DFT results

r2SCAN+U predicts that NiGaF5 [C2/c] has a cell volume V (Z = 4) of 326.5 Å³.